We ran r2SCAN+rVV10 on SnCd2SiP4 (I-4) and found that its shear modulus is 36 GPa and its Young's modulus is 92 GPa. We ran r2SCAN+rVV10 on Sr3SnSe2S2 (Cm) and found that its shear modulus is 24 GPa and its Young's modulus is 61 GPa. We ran r2SCAN+rVV10 on Hf20CsHTe8 (Pm) and found that its shear modulus is 22 GPa and its Young's modulus is 56 GPa. When NaZn2HP2O8 (P-1) is calculated with r²SCAN, the shear modulus is 21.6 GPa, the Young's modulus is 55.9 GPa, the negative ratio of transverse to axial strain is 0.30, the density is 3.20 g/cm^3, the bulk modulus B is 44.3 GPa and the universal anisotropy factor AU is 0.72. We ran r²SCAN on AuPtCa (Imma) and found that its shear modulus is 48.0 GPa, its Young's modulus is 127 GPa, its negative ratio of transverse to axial strain is 0.32, its density is 12.1 g/cm^3, its bulk modulus B is 121 GPa and its universal anisotropy factor AU is 0.48. We ran r²SCAN on Ir4TbB4 (P42/n) and found that its shear modulus is 63.6 GPa, its Young's modulus is 176 GPa, its negative ratio of transverse to axial strain is 0.38, its density is 14.1 g/cm^3 and its bulk modulus B is 249 GPa. We ran r²SCAN on Sc3PtC (Imma) and found that its shear modulus is 55.0 GPa, its Young's modulus is 143 GPa, its negative ratio of transverse to axial strain is 0.30, its density is 6.52 g/cm^3, its bulk modulus B is 120 GPa and its universal anisotropy factor AU is 0.06. When VCu2Se4 (P-42m) is calculated with r2SCAN+rVV10, the shear modulus is 12.1 GPa, the Young's modulus is 31.6 GPa, the negative ratio of transverse to axial strain is 0.31, the density is 5.09 g/cm^3, the bulk modulus B is 24.1 GPa and the universal anisotropy factor AU is 3.3. We ran GGA-PBEsol on HfNbN (P4/nmm) and found that its shear modulus is 110 GPa and its Young's modulus is 284 GPa. When BiBO3 (P21/c) is calculated with r²SCAN, the shear modulus is 33 GPa and the Young's modulus is 85 GPa. When rock-salt SrS is calculated with r²SCAN, the shear modulus is 35 GPa and the Young's modulus is 86 GPa. We ran r²SCAN on In4Cu3Sr8N5 (Immm) and found that its shear modulus is 29 GPa and its Young's modulus is 74 GPa.